Computed values

Q: What does r2SCAN+rVV10 give for Au2BaSiSe4 (I222)?
A: The vibrational free energy at 50 K is 25 meV/atom, the vibrational free energy at 100 K is 18 meV/atom, the vibrational free energy at 200 K is -10 meV/atom, the vibrational free energy at 298 K is -49 meV/atom, the vibrational free energy at 600 K is -211 meV/atom and the vibrational free energy at 1000 K is -485 meV/atom.

Task: estimate the r²SCAN result for TaMn2 (P63/mmc).
Answer: vibrational free energy at 50 K 35 meV/atom, vibrational free energy at 100 K 32 meV/atom, vibrational free energy at 200 K 17 meV/atom, vibrational free energy at 298 K -10 meV/atom, vibrational free energy at 600 K -132 meV/atom and vibrational free energy at 1000 K -354 meV/atom